Simulation summary

We ran AM05 on copper zinc tin sulfide (Cu₂ZnSnS₄) in P4̄2c, #112 and found that its ΔE (vs. I4̄ phase) is 3.57 meV/atom.